Computed values

MnIrGe in P4/nmm was studied in r²SCAN, where its net magnetic moment μ equals 0.00 μB per atom.

the zirconium titanium hydride ZrTi$_{2}$H$_{4}$ in Fd$\bar{3}$m was studied in r²SCAN, where its net magnetic moment μ equals 0.00 μB per atom.

magnesium thioindate in P$\bar{3}$m1 was studied in r²SCAN, where its net magnetic moment μ equals 0.00 μB per atom.

La2C6Sb in R-3m was studied in r2SCAN+rVV10, where its net magnetic moment μ equals 0.00 μB per atom.

intermetallic ZrCdIn$_{2}$ in P4/mmm was studied in GGA-PBEsol, where its net magnetic moment μ equals 0.00 μB per atom.

Within r²SCAN, CaHgO2 in R-3m is found to have a net magnetic moment μ of 0.00 μB per atom.

Within r²SCAN, the lithium iron vanadium oxide Li$_{2}$FeVO$_{4}$ in Cm is found to have a net magnetic moment μ of 0.00 μB per atom.

Within r²SCAN, Gd2S3-type yttrium(III) oxide is found to have a net magnetic moment μ of 0.00 μB per atom.

Within r2SCAN+U, the lithium nickel oxide Li$_{4}$Ni$_{5}$O$_{10}$ in C2/m is found to have a net magnetic moment μ of 0.00 μB per atom.

the platinum nickel germanide Pt$_{2}$NiGe in Fmmm was studied in r²SCAN, where its net magnetic moment μ equals 0.00 μB per atom.

Ba2InO3F in P4/nmm was studied in r2SCAN+rVV10, where its net magnetic moment μ equals 0.00 μB per atom.

Within optB86b-vdW, the sodium silver bromide Na$_{2}$AgBr$_{3}$ in P$\bar{3}$m1 is found to have a net magnetic moment μ of 0.00 μB per atom.

Within r2SCAN+U, ilmenite-type manganese metastannate is found to have a net magnetic moment μ of 0.00 μB per atom.

Within GGA-PBE, Gd2MgCu in Fm-3m is found to have a net magnetic moment μ of 0.00 μB per atom.

lead metastannate in Imma was studied in r²SCAN, where its net magnetic moment μ equals 0.00 μB per atom.

Within r²SCAN, NbMo3 in Fm-3m is found to have a net magnetic moment μ of 0.00 μB per atom.